Task: estimate the r2SCAN+rVV10 result for a vertical PtSTe/HfS2 heterostructure of monolayers (remark: unreliable, as it has next to no gap).
Answer: interlayer binding energy per unit area 14.66 meV/Å^2, d_int 3.558 angstrom and interface dipole potential step -0.209 eV

Task: estimate the r2SCAN result for Hg2CdMgSe4 (P-1, #2) (+2.4% biaxial strain in the (010) plane).
Answer: volume per atom 27.7 Å^3/atom